Simulation summary

Crystal  Symmetry  System  Method  Remark  Acceptor ionization energy (0/−) [eV]  (0/−) CTL below the CBM [eV]
tetragonal Al2CuAgSe4  I-42m  point defect N_Se  DD-RSH-CAM  further charges may be stable  1.21  1.14